Calculated properties

Task: estimate the the Bethe-Salpeter equation (on r²SCAN's bands) result for Mg4Nb6O19 (space group I23).
Answer: lowest singlet exciton binding energy from the Bethe–Salpeter equation 0.526 eV, singlet–triplet exchange splitting of the lowest exciton 23.7 meV, oscillator strength of the first bright exciton along its strongest polarization direction 2.0 per nm³, first bright exciton's total oscillator strength 2.03 per nm³, offset above S1 of the lowest singlet exciton that is not optically dark 93 meV and splitting between the lowest singlet and the lowest bright exciton 93 meV

Task: estimate the the Bethe-Salpeter equation (on r²SCAN's bands) result for ZrTi2O6 (space group P1).
Answer: lowest singlet exciton binding energy from the Bethe–Salpeter equation 0.524 eV, singlet–triplet exchange splitting of the lowest exciton 69.5 meV, oscillator strength of the first bright exciton along its strongest polarization direction 1.8 per nm³, first bright exciton's total oscillator strength 0.59 per nm³, offset above S1 of the lowest singlet exciton that is not optically dark 0.000 meV and splitting between the lowest singlet and the lowest bright exciton 0.000 meV